Simulation summary

| crystal | symmetry | theory | result |
|---|---|---|---|
| VPb3 | Pm-3n | PW91 | cell volume (8 atoms) 218.6 Å³ |
| Sr2LaNbO6 | C2/m | LDA | cell volume (20 atoms) 290.1 Å³ |
| Mg2PtGa | F-43m | r²SCAN | cell volume 256.6 Å³; number of formula units Z 4 |
| Ga4Se3S2 | C2/m, No. 12 | r²SCAN | cell volume (Z = 2) 365.2 Å³ |